Calculated properties

crystal & symmetry & functional & remark & calculated onset above band gap [eV] & onset of direct absorption at 10 per μm [eV] & direct absorption at 589 nm [per μm] & efficiency of an ideal solar cell 0.5 μm thick by direct absorption [%] \\
\hline
Sr$_{2}$PoBr$_{2}$ & P$\bar{3}$m1, trigonal & r2SCAN shifted to the HSE06 gap with spin–orbit coupling & - & 0.17 & 3.35 & 0.00 & 7.0 \\
C$_{14}$H$_{10}$Br$_{2}$N$_{2}$ & P2$_{1}$/c, monoclinic & r2SCAN+rVV10 shifted to the HSE06 gap & - & 0.24 & 3.34 & 0.00 & 2.6 \\
Cs$_{3}$NdPm$_{2}$Te$_{6}$ & C2/m, monoclinic & r2SCAN+rVV10 shifted to the HSE06 gap & 4f levels left out & 0.73 & 2.71 & 0.00 & 7.1 \\
trigonal InRhPuO6 (indium rhodium plutonium oxide) & P-31c & r2SCAN shifted to the HSE06 gap & - & 0.05 & 1.88 & 12 & 25.1 \\
CsBiHg$_{2}$S$_{4}$ & I222, orthorhombic & r2SCAN+rVV10 shifted to the HSE06 gap & - & 0.10 & 2.60 & 0.00 & 18.1 \\
Ce4Te3S4 & C2/m & r2SCAN+rVV10 shifted to the HSE06 gap & - & 0.37 & 3.83 & 0.00 & 6.8 \\
MnCr$_{2}$GeSe$_{6}$ & R3, rhombohedral & r2SCAN shifted to the HSE06 gap & - & 0.12 & 1.01 & 46 & 25.2 \\
FrCr$_{3}$S$_{5}$ & C2/m, monoclinic & r2SCAN shifted to the HSE06 gap & - & 0.19 & 2.40 & 0.19 & 17.5 \\
Li$_{3}$Mg$_{2}$MoO$_{6}$ & C2/m, monoclinic & r2SCAN+U shifted to the HSE06 gap & - & 0.06 & 3.99 & 5.7 & 11.6 \\
Bi3O2(AsO4)2 & P-1 & r2SCAN shifted to the HSE06 gap & - & 0.03 & 1.22 & 17 & 29.7 \\
Ra$_{3}$Te$_{2}$Se & P$\bar{3}$m1, trigonal & r2SCAN shifted to the HSE06 gap with spin–orbit coupling & - & 0.19 & 3.23 & 0.00 & 10.4 \\
PbTcI6 & C2/m & r2SCAN+rVV10 shifted to the HSE06 gap & - & 0.14 & 1.81 & 12 & 26.7 \\
LiRuF$_{5}$ & C2/c, monoclinic & r2SCAN shifted to the HSE06 gap & - & 0.06 & 3.66 & 0.00 & 4.2 \\
Cs$_{2}$TiP$_{2}$ & Ibam, orthorhombic & r2SCAN+rVV10 shifted to the HSE06 gap & - & 0.00 & 1.28 & 8.9 & 31.2 \\
MoP$_{2}$O$_{7}$ & C2/c, monoclinic & r2SCAN+U shifted to the HSE06 gap & - & 0.14 & 3.66 & 3.5 & 17.8 \\
Fr$_{2}$Rb$_{3}$AtO$_{6}$ & C2/m, monoclinic & r2SCAN shifted to the HSE06 gap & - & 0.50 & 3.46 & 0.00 & 5.4 \\